Calculations on hole transport in monoclinic Ba4 F2 O3 in C2/m with r2SCAN+SOC (remark: The holes are so heavy that they may hop rather than move in bands, which the calculation assumes) yield a Seebeck coefficient at 900 K and a carrier concentration of 1e+18 cm⁻³ of 795 uV/K, a Seebeck coefficient at 900 K and a carrier concentration of 1e+19 cm⁻³ of 596 uV/K, a Seebeck coefficient at 900 K and a carrier concentration of 1e+20 cm⁻³ of 398 uV/K and a Seebeck coefficient at 900 K and a carrier concentration of 1e+21 cm⁻³ of 198 uV/K. With HSE06+SOC, we obtain for hole transport in tetragonal Na1 O1 Rb1 in P4/nmm a Seebeck coefficient at 900 K and a carrier concentration of 1e+18 cm⁻³ of 908 uV/K, a Seebeck coefficient at 900 K and a carrier concentration of 1e+19 cm⁻³ of 710 uV/K, a Seebeck coefficient at 900 K and a carrier concentration of 1e+20 cm⁻³ of 512 uV/K and a Seebeck coefficient at 900 K and a carrier concentration of 1e+21 cm⁻³ of 317 uV/K. Calculations on n-type carriers in D024 TiNi3 with r2SCAN+SOC (remark: The undoped crystal's own electrons and holes change the coefficient by 10 μV/K or more up to 10²¹ per cm³ at 300 K, up to 10²¹ at 600 K and up to 10²¹ at 900 K, and the second set's often at heavier doping and lower temperature too. Those values, of which some even have their sign reversed, hang on the overlap, and on giving electrons and holes the same relaxation time) yield a Seebeck coefficient at 900 K and a carrier concentration of 1e+21 cm⁻³ of 3 uV/K. With r2SCAN+SOC, we obtain for hole transport in monoclinic Ca2 O6 Rh1 Ta1 in P2_1/c (remark: The undoped crystal's own electrons and holes change the coefficient by 10 μV/K or more up to 10¹⁸ per cm³ at 900 K, and the second set's often at heavier doping and lower temperature too. Those values hang on the gap, and on giving electrons and holes the same relaxation time. r2SCAN usually makes a gap too narrow. HSE06 gives these bands a gap of 2.93 eV; The holes are so heavy that they may hop rather than move in bands, which the calculation assumes) a Seebeck coefficient at 900 K and a carrier concentration of 1e+18 cm⁻³ of 807 uV/K, a Seebeck coefficient at 900 K and a carrier concentration of 1e+19 cm⁻³ of 672 uV/K, a Seebeck coefficient at 900 K and a carrier concentration of 1e+20 cm⁻³ of 474 uV/K and a Seebeck coefficient at 900 K and a carrier concentration of 1e+21 cm⁻³ of 277 uV/K. Calculations on n-type carriers in orthorhombic Bi1 La3 O4 Se3 in Amm2 with r2SCAN+SOC yield a Seebeck coefficient at 900 K and a carrier concentration of 1e+18 cm⁻³ of -778 uV/K, a Seebeck coefficient at 900 K and a carrier concentration of 1e+19 cm⁻³ of -582 uV/K, a Seebeck coefficient at 900 K and a carrier concentration of 1e+20 cm⁻³ of -385 uV/K and a Seebeck coefficient at 900 K and a carrier concentration of 1e+21 cm⁻³ of -197 uV/K. Calculations on n-type carriers in paradamite (Zn2(AsO4)(OH)) with r2SCAN+SOC yield a Seebeck coefficient at 900 K and a carrier concentration of 1e+18 cm⁻³ of -506 uV/K, a Seebeck coefficient at 900 K and a carrier concentration of 1e+19 cm⁻³ of -311 uV/K and a Seebeck coefficient at 900 K and a carrier concentration of 1e+20 cm⁻³ of -134 uV/K. With HSE06+SOC, we obtain for holes in LaCuOTe in P4/nmm a Seebeck coefficient at 900 K and a carrier concentration of 1e+18 cm⁻³ of 608 uV/K, a Seebeck coefficient at 900 K and a carrier concentration of 1e+19 cm⁻³ of 411 uV/K, a Seebeck coefficient at 900 K and a carrier concentration of 1e+20 cm⁻³ of 226 uV/K and a Seebeck coefficient at 900 K and a carrier concentration of 1e+21 cm⁻³ of 95 uV/K. Calculations on electrons in AgF in P63/mmc with r2SCAN+SOC (remark: The undoped crystal's own electrons and holes change the coefficient by 10 μV/K or more up to 10¹⁹ per cm³ at 300 K, up to 10¹⁹ at 600 K and up to 10²⁰ at 900 K, and the second set's often at heavier doping and lower temperature too. Those values hang on the gap, and on giving electrons and holes the same relaxation time. r2SCAN usually makes a gap too narrow. HSE06 gives these bands a gap of 1.43 eV) yield a Seebeck coefficient at 900 K and a carrier concentration of 1e+18 cm⁻³ of -88 uV/K, a Seebeck coefficient at 900 K and a carrier concentration of 1e+19 cm⁻³ of -91 uV/K and a Seebeck coefficient at 900 K and a carrier concentration of 1e+20 cm⁻³ of -104 uV/K. With HSE06+SOC, we obtain for n-type carriers in monoclinic As4 Ca1 In2 Sr2 in C2/m a Seebeck coefficient at 900 K and a carrier concentration of 1e+18 cm⁻³ of -360 uV/K, a Seebeck coefficient at 900 K and a carrier concentration of 1e+19 cm⁻³ of -385 uV/K, a Seebeck coefficient at 900 K and a carrier concentration of 1e+20 cm⁻³ of -212 uV/K and a Seebeck coefficient at 900 K and a carrier concentration of 1e+21 cm⁻³ of -70 uV/K. Calculations on n-type carriers in tetragonal Ba1 La2 Se4 in I-42d with r2SCAN+SOC yield a Seebeck coefficient at 900 K and a carrier concentration of 1e+18 cm⁻³ of -760 uV/K, a Seebeck coefficient at 900 K and a carrier concentration of 1e+19 cm⁻³ of -562 uV/K, a Seebeck coefficient at 900 K and a carrier concentration of 1e+20 cm⁻³ of -367 uV/K and a Seebeck coefficient at 900 K and a carrier concentration of 1e+21 cm⁻³ of -190 uV/K. Calculations on holes in α-AlF3 in R-3c with r2SCAN+SOC (remark: The holes are so heavy that they may hop rather than move in bands, which the calculation assumes) yield a Seebeck coefficient at 900 K and a carrier concentration of 1e+18 cm⁻³ of 919 uV/K, a Seebeck coefficient at 900 K and a carrier concentration of 1e+19 cm⁻³ of 721 uV/K, a Seebeck coefficient at 900 K and a carrier concentration of 1e+20 cm⁻³ of 522 uV/K and a Seebeck coefficient at 900 K and a carrier concentration of 1e+21 cm⁻³ of 324 uV/K. Calculations on hole transport in orthorhombic Al1 Bi1 S5 Sr2 in Cmc2_1 with HSE06+SOC yield a Seebeck coefficient at 900 K and a carrier concentration of 1e+18 cm⁻³ of 721 uV/K, a Seebeck coefficient at 900 K and a carrier concentration of 1e+19 cm⁻³ of 523 uV/K, a Seebeck coefficient at 900 K and a carrier concentration of 1e+20 cm⁻³ of 325 uV/K and a Seebeck coefficient at 900 K and a carrier concentration of 1e+21 cm⁻³ of 134 uV/K. With r2SCAN+SOC, we obtain for hole transport in trigonal Ca1 F6 Zn2 in P-31m (remark: The holes are so heavy that they may hop rather than move in bands, which the calculation assumes) a Seebeck coefficient at 900 K and a carrier concentration of 1e+18 cm⁻³ of 874 uV/K, a Seebeck coefficient at 900 K and a carrier concentration of 1e+19 cm⁻³ of 675 uV/K, a Seebeck coefficient at 900 K and a carrier concentration of 1e+20 cm⁻³ of 477 uV/K and a Seebeck coefficient at 900 K and a carrier concentration of 1e+21 cm⁻³ of 278 uV/K. With r2SCAN+SOC, we obtain for hole transport in monoclinic Mg1 Na1 O6 W1 Y1 in P2_1 (remark: The holes are so heavy that they may hop rather than move in bands, which the calculation assumes) a Seebeck coefficient at 900 K and a carrier concentration of 1e+18 cm⁻³ of 874 uV/K, a Seebeck coefficient at 900 K and a carrier concentration of 1e+19 cm⁻³ of 676 uV/K, a Seebeck coefficient at 900 K and a carrier concentration of 1e+20 cm⁻³ of 477 uV/K and a Seebeck coefficient at 900 K and a carrier concentration of 1e+21 cm⁻³ of 279 uV/K. With r2SCAN+SOC, we obtain for hole transport in orthorhombic Bi1 O6 Sr2 V1 in Cmc2_1 a Seebeck coefficient at 900 K and a carrier concentration of 1e+18 cm⁻³ of 774 uV/K, a Seebeck coefficient at 900 K and a carrier concentration of 1e+19 cm⁻³ of 575 uV/K, a Seebeck coefficient at 900 K and a carrier concentration of 1e+20 cm⁻³ of 376 uV/K and a Seebeck coefficient at 900 K and a carrier concentration of 1e+21 cm⁻³ of 173 uV/K. With r2SCAN+SOC, we obtain for holes in Ag2InGaTe4 in I-42m (remark: The undoped crystal's own electrons and holes change the coefficient by 10 μV/K or more up to 10¹⁸ per cm³ at 300 K, up to 10¹⁹ at 600 K and up to 10²⁰ at 900 K, and the second set's often at heavier doping and lower temperature too. Those values, of which some even have their sign reversed, hang on the gap, and on giving electrons and holes the same relaxation time. r2SCAN usually makes a gap too narrow. HSE06 gives these bands a gap of 0.43 eV) a Seebeck coefficient at 900 K and a carrier concentration of 1e+18 cm⁻³ of -101 uV/K, a Seebeck coefficient at 900 K and a carrier concentration of 1e+19 cm⁻³ of -12 uV/K, a Seebeck coefficient at 900 K and a carrier concentration of 1e+20 cm⁻³ of 212 uV/K and a Seebeck coefficient at 900 K and a carrier concentration of 1e+21 cm⁻³ of 107 uV/K. With HSE06+SOC, we obtain for hole transport in barytocalcite BaCa(CO3)2 a Seebeck coefficient at 900 K and a carrier concentration of 1e+18 cm⁻³ of 770 uV/K, a Seebeck coefficient at 900 K and a carrier concentration of 1e+19 cm⁻³ of 571 uV/K, a Seebeck coefficient at 900 K and a carrier concentration of 1e+20 cm⁻³ of 374 uV/K and a Seebeck coefficient at 900 K and a carrier concentration of 1e+21 cm⁻³ of 183 uV/K. With r2SCAN+SOC, we obtain for hole transport in hexagonal Mo1 S2 in P-6m2 a Seebeck coefficient at 900 K and a carrier concentration of 1e+18 cm⁻³ of 639 uV/K, a Seebeck coefficient at 900 K and a carrier concentration of 1e+19 cm⁻³ of 449 uV/K, a Seebeck coefficient at 900 K and a carrier concentration of 1e+20 cm⁻³ of 257 uV/K and a Seebeck coefficient at 900 K and a carrier concentration of 1e+21 cm⁻³ of 112 uV/K. Calculations on hole transport in barite-type CsClO4 with HSE06+SOC (remark: The holes are so heavy that they may hop rather than move in bands, which the calculation assumes) yield a Seebeck coefficient at 900 K and a carrier concentration of 1e+18 cm⁻³ of 930 uV/K, a Seebeck coefficient at 900 K and a carrier concentration of 1e+19 cm⁻³ of 731 uV/K, a Seebeck coefficient at 900 K and a carrier concentration of 1e+20 cm⁻³ of 533 uV/K and a Seebeck coefficient at 900 K and a carrier concentration of 1e+21 cm⁻³ of 334 uV/K. With r2SCAN+SOC, we obtain for n-type carriers in trigonal Ag2 S6 Sc2 Ti1 in P-31m (remark: The undoped crystal's own electrons and holes change the coefficient by 10 μV/K or more up to 10¹⁸ per cm³ at 600 K and up to 10¹⁹ at 900 K, and the second set's often at heavier doping and lower temperature too. Those values, of which some even have their sign reversed, hang on the gap, and on giving electrons and holes the same relaxation time. r2SCAN usually makes a gap too narrow. HSE06 gives these bands a gap of 1.23 eV) a Seebeck coefficient at 900 K and a carrier concentration of 1e+18 cm⁻³ of 189 uV/K, a Seebeck coefficient at 900 K and a carrier concentration of 1e+19 cm⁻³ of -213 uV/K, a Seebeck coefficient at 900 K and a carrier concentration of 1e+20 cm⁻³ of -328 uV/K and a Seebeck coefficient at 900 K and a carrier concentration of 1e+21 cm⁻³ of -153 uV/K. Calculations on electrons in Cd5(BO3)3F in Cm with HSE06+SOC yield a Seebeck coefficient at 900 K and a carrier concentration of 1e+18 cm⁻³ of -518 uV/K, a Seebeck coefficient at 900 K and a carrier concentration of 1e+19 cm⁻³ of -322 uV/K and a Seebeck coefficient at 900 K and a carrier concentration of 1e+20 cm⁻³ of -143 uV/K. Calculations on electrons in Mg2ZnSe2S in Cmc21 with r2SCAN+SOC yield a Seebeck coefficient at 900 K and a carrier concentration of 1e+18 cm⁻³ of -441 uV/K, a Seebeck coefficient at 900 K and a carrier concentration of 1e+19 cm⁻³ of -249 uV/K and a Seebeck coefficient at 900 K and a carrier concentration of 1e+20 cm⁻³ of -93 uV/K. Calculations on electrons in HgCdTe2 in P3m1 with r2SCAN+SOC (remark: The undoped crystal's own electrons and holes change the coefficient by 10 μV/K or more up to 10¹⁸ per cm³ at 600 K and up to 10¹⁹ at 900 K, and the second set's often at heavier doping and lower temperature too. Those values hang on the gap, and on giving electrons and holes the same relaxation time. r2SCAN usually makes a gap too narrow. HSE06 gives these bands a gap of 0.34 eV) yield a Seebeck coefficient at 900 K and a carrier concentration of 1e+18 cm⁻³ of -87 uV/K and a Seebeck coefficient at 900 K and a carrier concentration of 1e+19 cm⁻³ of -102 uV/K. Calculations on holes in TlPd3O4 in Fm-3m with r2SCAN+SOC (remark: The undoped crystal's own electrons and holes change the coefficient by 10 μV/K or more up to 10¹⁸ per cm³ at 900 K, and the second set's often at heavier doping and lower temperature too. Those values hang on the gap, and on giving electrons and holes the same relaxation time. r2SCAN usually makes a gap too narrow. HSE06 gives these bands a gap of 1.96 eV) yield a Seebeck coefficient at 900 K and a carrier concentration of 1e+18 cm⁻³ of 644 uV/K, a Seebeck coefficient at 900 K and a carrier concentration of 1e+19 cm⁻³ of 559 uV/K, a Seebeck coefficient at 900 K and a carrier concentration of 1e+20 cm⁻³ of 363 uV/K and a Seebeck coefficient at 900 K and a carrier concentration of 1e+21 cm⁻³ of 172 uV/K.